Simulation summary

According to r2SCAN meta-GGA, tetragonal PaSmO4 [I41/amd] (NM calculation) has a density ρ of 9.25 g/cm³.